DFT results

With r²SCAN, we obtain for KPuO2(NO3)3 (C2/c) an energy above hull of 0.0 meV/atom, a cohesive energy of 4.27 eV/atom, a density of 3.70 g/cm³ and a formation energy with spin-orbit coupling of -1.178 eV/atom.
With r²SCAN, we obtain for Al2CN2O2 (P63/mmc) a computed smallest direct gap of 4.150 eV.
Calculations on the (110) face of Ag2Al2SeS3 (C2) (terminated by Se over Al and, on the other side, terminated by Ag over S) with r²SCAN yield a mean surface energy of 0.50 J/m² and a mean tensile surface stress averaged over directions of 0.0 N/m.
With r2SCAN+rVV10 with HSE06 band edges, we obtain for orthorhombic Sr2Si(010) with a tetragonal YSi2(103) overlayer (remark: this method failed a lab check: a barrier's change between two metals on one substrate) an electron barrier of 0.01 eV and a hole barrier of 0.78 eV.
With r²SCAN, we obtain for MgCoRuSn (F-43m) a mean Bader charge (Mg) of 1.60 e, a mean Bader charge (Co) of -0.42 e, a mean Bader charge (Ru) of -1.31 e and a mean Bader charge (Sn) of 0.14 e.
Calculations on Pd12Ga3Sb (P4/mmm) with r²SCAN yield a states at the Fermi level per eV per atom of its element (Pd 4d) of 0.71, a states at the Fermi level per eV per atom of its element (Ga 4s) of 0.20, a states at the Fermi level per eV per atom of its element (Ga 4p) of 0.19, a states at the Fermi level per eV per atom of its element (Sb 5s) of 0.041 and a states at the Fermi level per eV per atom of its element (Sb 5p) of 0.24.
With r²SCAN, we obtain for Bi2W3O10(TeO3)2 (C2/c) a mean Bader basin volume (Bi) of 17.1 Å³, a mean Bader basin volume (W) of 9.0 Å³, a mean Bader basin volume (Te) of 18.9 Å³ and a mean Bader basin volume (O) of 13.8 Å³.
With r²SCAN, we obtain for Co3Zn2B2 (Cmmm) (remark: doubtful) a volume of 9.9 Å³ per atom.